Ba$_{2}$YGaS$_{5}$ (space group No. 36) by r2SCAN+rVV10 => spontaneous electric polarisation (P$_{s}$) 30.1 μC/cm², barrier height for polarisation switching, upper bound 194 meV/atom, upper bound to the double-well depth of the polar distortion 185 meV/atom, upper bound on the ideal switching field 101 MV/cm, excess energy of the non-polar reference phase over the polar crystal 185 meV/atom
ordered Mg$_{0.75}$Cd$_{0.25}$O (space group No. 31) by r²SCAN => spontaneous electric polarisation (P$_{s}$) 74.1 μC/cm², barrier height for polarisation switching, upper bound 27.5 meV/atom, upper bound to the double-well depth of the polar distortion -5.5 meV/atom, upper bound on the ideal switching field 17.0 MV/cm, excess energy of the non-polar reference phase over the polar crystal 11.1 meV/atom
Ba7Nb3O15 (space group P1) by r²SCAN => spontaneous electric polarisation (P$_{s}$) 9.8 μC/cm², barrier height for polarisation switching, upper bound 10.7 meV/atom, upper bound to the double-well depth of the polar distortion 10.7 meV/atom, upper bound on the ideal switching field 16.3 MV/cm, excess energy of the non-polar reference phase over the polar crystal 10.7 meV/atom
AuBrF6 (space group P21) by r2SCAN+rVV10 => spontaneous electric polarisation (P$_{s}$) 1.4 μC/cm², barrier height for polarisation switching, upper bound 7.1 meV/atom, upper bound to the double-well depth of the polar distortion 7.1 meV/atom, excess energy of the non-polar reference phase over the polar crystal 7.1 meV/atom